DFT results

formula & symmetry & case & functional & surface IP [eV] \\
\hline
Ag3N5O6(100) slab & No. 36 & top layer AgN3, then O, from the bulk band edges & DFT (r2SCAN) & 5.83 \\
barium ruthenium fluoride Ba2RuF8 & No. 12 & (010) surface plane, top layer 2 F, then Ba2RuF4, from the bulk band edges & DFT (r2SCAN) & 5.98 \\